compound, symmetry, theory, ordinary refractive index at 589 nm, c-axis refractive index at 589 nm
LiSmS2, R-3m, r2SCAN shifted to the HSE06 gap, 2.51, 2.39